At the r2SCAN meta-GGA level, Cu3Te (R-3m) shows a volume of the unit cell (hexagonal axes, Z = 6) of 444.7 Å³ and a volume per atom of 18.53 Å³.
At the r²SCAN+rVV10 level, NaBeF3 (R-3c) shows a volume of the unit cell (hexagonal axes) of 355.8 Å³ and a number of formula units Z of 6.
At the vdW-DF2 level, gamma′-Fe4N (Pm-3m) shows a volume of the unit cell (Z = 1) of 58.50 Å³.
At the r2SCAN meta-GGA level, La3GeTe2 (I4/mmm) shows a volume of the unit cell of 400.6 Å³ and a number of formula units Z of 2.